SCAN predicts that tantalum arsenide (TaAs) (P6̄2m, No. 189) has a cell volume V of 117.2 Å³, a number of formula units Z of 3 and a volume per atom of 19.53 Å³.